BaLaPd2P2 (space group P-3m1) by revTPSS => unit cell volume 133.8 Å³, number of atoms in the cell 6, volume per atom 22.29 Å³
In3La (space group P63/mmc, #194) by r2SCAN => unit-cell volume 217.0 Å³, number of atoms in the cell 8
Ag16F56Ga8GeMg7 (space group C2/m, #12) by r2SCAN => cell volume V (176 atoms) 2293 Å³
K2NiO2 (space group I4/mmm, #139) by r2SCAN+rVV10 => conventional cell volume (Z = 2) 191.8 Å³, volume per atom 19.18 Å³
C9H5N (space group P-1, #2) by HSE06+D3(BJ) => conventional cell volume (Z = 2) 334.6 Å³
Rb2PdSi5S12 (space group P4/nbm) by r2SCAN => volume of the conventional unit cell (80 atoms) 2313 Å³, volume per atom 28.91 Å³
Ag2BaSnTe4 (space group I222, #23) by OFR2 => volume of the unit cell 527.4 Å³, number of atoms in the cell 16
InIrMg (space group P42/mmc, #131) by r2SCAN => cell volume V (6 atoms) 122.4 Å³, volume per atom 20.40 Å³
GaHf6NSc (space group P3m1, #156) by PBEsol => unit cell volume (9 atoms) 169.7 Å³, volume per atom 18.85 Å³
hcp Mg (space group P63/mmc) by PBE => unit cell volume 45.66 Å³, number of atoms in the cell 2
zinc telluride (space group F-43m, #216) by revPBE+D3(BJ) => cell volume (8 atoms) 222.1 Å³
germanium carbide (space group R3m, #160) by r2SCAN => cell volume (hexagonal axes) 2072 Å³, number of atoms in the cell 174
PdF2-type magnesium fluoride by PET-OMAD-S (machine-learned potential) => unit cell volume 121.3 Å³, number of formula units Z 4, volume per atom 10.11 Å³
Zr2NbO6 (space group Immm) by SevenNet-l3i5 (machine-learned potential) => cell volume V (18 atoms) 201.6 Å³
BiGaS5Ti (space group P3, #143) by r2SCAN+rVV10 => volume of the unit cell 1427 Å³, number of atoms in the cell 64
BCaRh6Si3 (space group P-6m2, #187) by r2SCAN => volume of the conventional unit cell (Z = 1) 151.4 Å³